Within DFT (r2SCAN), YMg$_6$Cu$_6$ (Immm) is found to have a cell volume of 429.3 Å³ and a number of atoms in the cell of 26.
Within DFT (r2SCAN), Pb4SSe2Te (P2/m) is found to have a cell volume of 241.1 Å³ and a number of atoms in the cell of 8.
AgAlSSe (Cc) was studied in PET-MAD-S 1.6 (machine-learned potential), where its cell volume V equals 365.2 Å³ and its number of atoms in the cell equals 16.
Rb$_2$Li$_4$Br$_5$Cl (C2) was studied in DFT (r2SCAN), where its unit cell volume (Z = 2) equals 644.5 Å³.
Ga$_2$AlP$_3$ (Cm) was studied in DFT-PBEsol, where its cell volume V equals 485.1 Å³, its number of formula units Z equals 4 and its volume per atom equals 20.21 Å³.
Within r2SCAN+rVV10, AgMgF$_3$ (Pnma) is found to have a unit-cell volume of 234.6 Å³ and a number of atoms in the cell of 20.
HfGeO4 (P-421m) was studied in DFT-PBEsol, where its unit cell volume (Z = 2) equals 131.3 Å³.
Within SevenNet-l3i5 (machine-learned potential), ZrCo$_4$Cu (F$\bar{4}$3m) is found to have a unit cell volume (24 atoms) of 308.1 Å³.
Ag3HfBr2F6 (C2/m) was studied in DFT (r2SCAN), where its unit cell volume (Z = 2) equals 439.7 Å³.
Ag$_8$Se (Cmmm) was studied in r2SCAN+rVV10, where its cell volume V equals 329.8 Å³ and its number of formula units Z equals 2.
CrB-type CaSi (Cmcm) was studied in SevenNet-0 (machine-learned potential), where its cell volume (8 atoms) equals 189.7 Å³.
KLaHfO$_4$ (P4/nmm) was studied in DFT (r2SCAN), where its conventional cell volume (14 atoms) equals 218.8 Å³ and its volume per atom equals 15.63 Å³.
Ni$_6$GaTe$_2$ (I4mm) was studied in DFT (r2SCAN), where its unit cell volume equals 259.0 Å³ and its number of atoms in the cell equals 18.
Within DFT (r2SCAN), YPd$_2$Al (Fm$\bar{3}$m) is found to have a unit cell volume (16 atoms) of 286.1 Å³.
Pt2CuSi4 (Cc) was studied in DFT (r2SCAN), where its unit cell volume equals 445.2 Å³ and its number of formula units Z equals 4.
Within DFT-PBEsol, Ti2CuAl (I4/mmm) is found to have a volume of the unit cell (Z = 2) of 117.5 Å³.